When NiO (space group R-3m) is calculated with GGA-PBEsol, the total magnetic moment per formula unit is 0.00 μB.

When CrIO6Se (space group #143) is calculated with r2SCAN+U, the total magnetic moment per formula unit is 3.00 μB.

When Na3Be3SiAs2 (space group P-6m2) is calculated with r2SCAN meta-GGA, the total magnetic moment per formula unit is 0.37 μB.

When AgAuCr2Pd4 (space group #139) is calculated with HSE06 hybrid DFT (remark: doubtful: the cells may be in different spin or electronic states, so their differences needn't come from the stated change; another spin order may be lower), the total magnetic moment per formula unit is 7.87 μB.

When Cl3NiTl (space group #221) is calculated with HSE06+D3, the total magnetic moment per formula unit is 0.00 μB.

When Cr8FeMn3O16 (space group #8) is calculated with r2SCAN+U, the total magnetic moment per formula unit is 5.00 μB.

When CoCu3Ni2 (space group #156) is calculated with r2SCAN meta-GGA (remark: another spin order may be lower), the total magnetic moment per formula unit is 2.74 μB.

When F6K2NiRb (space group #87) is calculated with r2SCAN meta-GGA (remark: another spin order may be lower), the total magnetic moment per formula unit is 1.0 μB.

We ran r2SCAN meta-GGA on Co2Ni3Pt4 (space group #12) and found that its total magnetic moment per formula unit is 7.95 μB.

When Co2NiPt (space group #74) is calculated with r2SCAN meta-GGA, the total magnetic moment per formula unit is 4.95 μB.

When PbOsF6 (space group R-3m) is calculated with r2SCAN meta-GGA (remark: another spin order may be lower), the total magnetic moment per formula unit is 2.0 μB.

When HfMn6Si6 (space group #191) is calculated with r2SCAN meta-GGA, the total magnetic moment per formula unit is 0.00 μB.

We ran r2SCAN meta-GGA on V3CrCo12 (space group P4/mmm) and found that its total magnetic moment per formula unit is 6.38 μB.

When SeSi (space group #12) is calculated with vdW-DF-cx, the total magnetic moment per formula unit is 0.00 μB.

We ran r2SCAN meta-GGA on NiRhSc4 (space group #97) and found that its total magnetic moment per formula unit is 1.38 μB.

When H2Hf3In (space group #40) is calculated with r2SCAN+rVV10, the total magnetic moment per formula unit is 0.00 μB.